{"compound": "C20H16N2O2", "space_group": "P-1", "method": "r2SCAN+rVV10", "volume of the conventional unit cell (Z = 1) [Å³]": 370.4}
{"compound": "orthorhombic Au4PbSiP2Bi2", "space_group": "Amm2", "method": "PET-OMat-S (machine-learned potential)", "volume of the conventional unit cell [Å³]": 531.5, "number of formula units Z": 2, "volume per atom [Å³]": 26.58}
{"compound": "orthorhombic Ca(SH)2 (calcium hydrosulfide)", "space_group": "Pnnm", "method": "r²SCAN", "volume of the conventional unit cell (10 atoms) [Å³]": 195.4}
{"compound": "tetragonal Y2Zn2In", "space_group": "P4/mbm", "method": "PET-OMAD-S (machine-learned potential)", "volume of the conventional unit cell (Z = 2) [Å³]": 218.9, "volume per atom [Å³]": 21.89}
{"compound": "tetragonal Hf4NbN5", "space_group": "I4/mmm", "method": "PET-OMat-S (machine-learned potential)", "volume of the conventional unit cell (Z = 2) [Å³]": 230.9}
{"compound": "monoclinic Ba2ZrRuO6", "space_group": "C2/m", "method": "GGA-PBE", "volume of the conventional unit cell [Å³]": 288.1, "number of formula units Z": 2}
{"compound": "triclinic CuAlSTe", "space_group": "P1", "method": "r²SCAN", "volume of the conventional unit cell (16 atoms) [Å³]": 362.4}
{"compound": "SrLa3Li2", "space_group": "P4/mmm", "method": "r²SCAN", "volume of the conventional unit cell (Z = 1) [Å³]": 210.6, "volume per atom [Å³]": 35.10}
{"compound": "rhombohedral Mo7N13", "space_group": "R3m", "method": "r2SCAN+rVV10", "volume of the conventional unit cell (hexagonal axes) [Å³]": 1134, "number of atoms in the cell": 120}
{"compound": "tetragonal LuNi2B2C (lutetium nickel borocarbide)", "space_group": "I4/mmm", "method": "GGA-PBEsol", "volume of the conventional unit cell (12 atoms) [Å³]": 123.3}
{"compound": "Sc2Cu2In", "space_group": "P4/mbm", "method": "r²SCAN", "volume of the conventional unit cell (10 atoms) [Å³]": 179.0}
{"compound": "tetragonal Rh4Pt2AuBe3", "space_group": "P4mm", "method": "GGA-PBEsol", "volume of the conventional unit cell [Å³]": 123.1, "number of formula units Z": 1}